Computed values

Q: What does PBEsol+DMFT give for InPd3 [#221]?
A: The electronic heat capacity coefficient γ is 4.700 mJ/(mol K²).

Task: estimate the PBEsol+DMFT result for MnMoP2 [P63/mmc].
Answer: electronic heat capacity coefficient γ 30.400 mJ/(mol K²)

Task: estimate the PBEsol+DMFT result for Mn8Ta3Zn [#156].
Answer: electronic heat capacity coefficient γ 39.31 mJ/(mol K²)

Task: estimate the PBEsol+DMFT result for AuNb [#123].
Answer: electronic heat capacity coefficient γ 4.878 mJ/(mol K²)

Q: What does PBEsol+DMFT give for C4Si2TaTi [#156]?
A: The electronic heat capacity coefficient γ is 5.856 mJ/(mol K²).

Task: estimate the PBEsol+DMFT result for Co2Cu2Ni3(100) surface [#107] (film thickness 3.7 Å).
Answer: electronic heat capacity coefficient γ 196.00 mJ/(mol K²)

Q: What does PBEsol+DMFT give for Hf3N4Nb [#47]?
A: The electronic heat capacity coefficient γ is 6.560 mJ/(mol K²).

Task: estimate the PBEsol+DMFT result for TaRuCu4 [F-43m].
Answer: electronic heat capacity coefficient γ 9.474 mJ/(mol K²)

Q: What does PBEsol+DMFT give for Nb3Rh(110) surface [#225] (film thickness 4.5 Å)?
A: The electronic heat capacity coefficient γ is 8.288 mJ/(mol K²).

Q: What does PBEsol+DMFT give for HfMoP [#189]?
A: The electronic heat capacity coefficient γ is 2.736 mJ/(mol K²).

Q: What does PBEsol+DMFT give for PtRh [#221]?
A: The electronic heat capacity coefficient γ is 8.714 mJ/(mol K²).

Task: estimate the PBEsol+DMFT result for Hf2OTi2 [#123] (uniaxially strained by +2% along [110], zero transverse strain).
Answer: electronic heat capacity coefficient γ 10.045 mJ/(mol K²)

Q: What does PBEsol+DMFT give for Co2FeGaIn3 [#12]?
A: The electronic heat capacity coefficient γ is 30.870 mJ/(mol K²).

Task: estimate the PBEsol+DMFT result for Ge2V [#70].
Answer: electronic heat capacity coefficient γ 7.029 mJ/(mol K²)

Q: What does PBEsol+DMFT give for CoTa8 [#139] (under biaxial strain of -3% in the (001) plane)?
A: The electronic heat capacity coefficient γ is 17.811 mJ/(mol K²).

Task: estimate the PBEsol+DMFT result for Co4FeMn [#191] (under uniaxial strain of +1.2% in the [0001] direction).
Answer: electronic heat capacity coefficient γ 72.84 mJ/(mol K²)

Q: What does PBEsol+DMFT give for hcp Fe ([11-20], [1-100] shear strain component = +3.6%)?
A: The electronic heat capacity coefficient γ is 4.243 mJ/(mol K²).
In the lab, unstrained Fe (α, Im-3m) shows a Sommerfeld coefficient of 4.78 mJ/(mol K²) (from c/T vs T^2 intercept, not corrected for spin-wave contribution, low-temperature calorimetry).

Q: What does PBEsol+DMFT give for FeSb3Se4Y8 [#166]?
A: The electronic heat capacity coefficient γ is 26.77 mJ/(mol K²).

Task: estimate the PBEsol+DMFT result for AuBaNiP(100) surface [#129] (film thickness 5.8 Å).
Answer: electronic heat capacity coefficient γ 6.740 mJ/(mol K²)

Task: estimate the PBEsol+DMFT result for Co2Sb2TiV [#115].
Answer: electronic heat capacity coefficient γ 45.714 mJ/(mol K²)

Task: estimate the PBEsol+DMFT result for AlCV2 MAX phase (under uniaxial strain of +3% in the [1-100] direction).
Answer: electronic heat capacity coefficient γ 6.740 mJ/(mol K²)
In experiments on unstrained AlCV2 (MAX phase, P63/mmc), the Sommerfeld coefficient is 9.08 mJ/(mol K²) (low-temperature heat capacity).

Q: What does PBEsol+DMFT give for Ca2Pt3Rh [#166]?
A: The electronic heat capacity coefficient γ is 5.682 mJ/(mol K²).

Task: estimate the PBEsol+DMFT result for BCCoLa(100) surface [#129] (film thickness 9.3 Å).
Answer: electronic heat capacity coefficient γ 18.096 mJ/(mol K²)

Task: estimate the PBEsol+DMFT result for O9Pb3RuTiZr [#38] (under biaxial strain of +2.4% in the (100) plane).
Answer: electronic heat capacity coefficient γ 60.00 mJ/(mol K²)

Task: estimate the PBEsol+DMFT result for V2Co4PtGeSi4 [I4mm].
Answer: electronic heat capacity coefficient γ 38.15 mJ/(mol K²)

Task: estimate the PBEsol+DMFT result for GeTaV(010) surface [#62] (film thickness 3.4 Å).
Answer: electronic heat capacity coefficient γ 8.223 mJ/(mol K²)

Q: What does PBEsol+DMFT give for Al4ScTi [#216] (in the ScHfAl4 lattice)?
A: The electronic heat capacity coefficient γ is 7.314 mJ/(mol K²).

Task: estimate the PBEsol+DMFT result for Fe2HfIn [#123].
Answer: electronic heat capacity coefficient γ 34.444 mJ/(mol K²)

Task: estimate the PBEsol+DMFT result for AgNNi3 [#221] (under biaxial strain of +3% in the (001) plane, other dimensions fixed).
Answer: electronic heat capacity coefficient γ 38.700 mJ/(mol K²)

Task: estimate the PBEsol+DMFT result for Co8N [#225].
Answer: electronic heat capacity coefficient γ 158.94 mJ/(mol K²)

Task: estimate the PBEsol+DMFT result for CoRhTiTl [#119] (in the TiRhCoCd lattice).
Answer: electronic heat capacity coefficient γ 22.100 mJ/(mol K²)

Q: What does PBEsol+DMFT give for BiS2Ti [#187] ([11-20], [0001] shear strain component = +5.4%)?
A: The electronic heat capacity coefficient γ is 12.772 mJ/(mol K²).